Simulation summary

| Crystal | Symmetry | Method | Result |
|---|---|---|---|
| orthorhombic CoPt2Si6 | Immm | DFT-PBEsol | volume of the conventional unit cell 264.0 Å³; number of atoms in the cell 18; volume per atom 14.67 Å³ |
| monoclinic SnTiBr6 | C2/m | rev-vdW-DF2 | conventional cell volume 491.6 Å³; number of atoms in the cell 16; volume per atom 30.72 Å³ |
| monoclinic Li3Ag5O4 | C2/m | DFT-r2SCAN | cell volume (Z = 2) 353.8 Å³ |
| tetragonal In2AlGaTe4 | I-42m | DFT (LDA) | unit cell volume 453.8 Å³; number of formula units Z 2 |
| hexagonal Y3MnAl3Si2 | P-62m | optPBE-vdW | unit cell volume (9 atoms) 174.5 Å³ |
| T1-Mo5Si3 | - | PET-OMat-S (machine-learned potential) | volume of the conventional unit cell (Z = 4) 460.6 Å³; volume per atom 14.39 Å³ |
| tetragonal PbGe3Te8 | P422 | DFT-r2SCAN | unit-cell volume (12 atoms) 357.1 Å³ |
| hexagonal KS | P-62m | DFT-r2SCAN | unit cell volume 366.2 Å³; number of atoms in the cell 12 |
| triclinic Mo4O3(PO4)2 | P-1 | r²SCAN+U | cell volume V 202.0 Å³; number of formula units Z 1; volume per atom 11.88 Å³ |
| orthorhombic SiWO5 | Amm2 | DFT-PBEsol | volume of the unit cell (Z = 2) 159.0 Å³ |
| rhombohedral Zn4S3Te | R3m | DFT (LDA) | cell volume V (hexagonal axes) 506.5 Å³; number of atoms in the cell 24 |
| trigonal MgTe | P-3m1 | r²SCAN+rVV10 | cell volume V (Z = 2) 132.2 Å³ |
| trigonal TeSe2 | P-3m1 | r²SCAN+rVV10 | volume of the conventional unit cell 82.26 Å³; number of atoms in the cell 3 |
| Th3In2C | Cmmm | DFT-r2SCAN | cell volume (12 atoms) 311.8 Å³ |
| monoclinic Rb2KInI2Br2 | P2/m | r²SCAN0+SOC | unit cell volume (8 atoms) 346.2 Å³ |
| tetragonal Pt2Ag | I4/mmm | EAM (force field) | unit cell volume 92.09 Å³; number of atoms in the cell 6 |
| orthorhombic GaAl2Sb3 | C222 | DFT-PBEsol | cell volume V (24 atoms) 698.5 Å³; volume per atom 29.10 Å³ |
| half-Heusler NaCdAs | - | DFT-HSE06 | cell volume 281.2 Å³; number of formula units Z 4 |
| monoclinic MgCd2ZnSO3 | Pm | MACE-MPA-0 (machine-learned potential) | unit cell volume (8 atoms) 137.0 Å³; volume per atom 17.12 Å³ |
| BaPtAu | P63/mmc | r²SCAN+rVV10 | volume of the unit cell (Z = 2) 159.1 Å³ |
| rhombohedral CdZn4S5 | R3m | Stillinger-Weber (force field) | cell volume (hexagonal axes) 621.8 Å³; number of atoms in the cell 30; volume per atom 20.73 Å³ |
| tetragonal Sc4Sb2PSe | P4/mmm | MS-PBEl | cell volume 182.7 Å³; number of atoms in the cell 8; volume per atom 22.84 Å³ |
| BaPdInSn | R3m | DFT-r2SCAN | unit cell volume (hexagonal axes) 354.1 Å³; number of atoms in the cell 12; volume per atom 29.51 Å³ |
| wurtzite CdTe | P6_3mc | DFT-r2SCAN | cell volume V (4 atoms) 141.1 Å³; volume per atom 35.28 Å³ |